formula & symmetry & functional & result \\
\hline
orthorhombic Sc$_2$B$_3$C$_2$ & #65 & r2SCAN & electrical resistivity of a square nanowire 8 nm wide at 300 K (r2SCAN, with any SOC correction) 30.9 micro-ohm cm; Drude momentum relaxation time of electrons at 300 K in r2SCAN, with any spin-orbit coupling correction included 9.9 fs; Ziman resistivity ρ$_e$-ph at T = 77 K (r²SCAN plus SOC correction, if any) 1.13 micro-ohm cm; bare plasma frequency from the r2SCAN functional, after any correction for spin-orbit effects 4.78 eV; relative increase in electron-phonon resistivity with temperature at 300 K in r²SCAN (spin-orbit correction included, if any) 0.478 % per K; maximum-to-minimum directional resistivity ratio 1.50 \\
MgCoP2O7 & C2 & r²SCAN+U & ⟨V$_{Bader}$⟩(Mg) 4.8 Å3; ⟨V$_{Bader}$⟩(Co) 10.1 Å3; ⟨V$_{Bader}$⟩(P) 2.6 Å3; ⟨V$_{Bader}$⟩(O) 14.0 Å3 \\